In2Ga4TeS3Se2 (Cm) by rev-vdW-DF2 (remark: doubtful: it includes the strain energy of another functional's geometry) → energy of mixing from InGa2Te2Se and InGa2S2Se in the Cm structure 5.066 meV/atom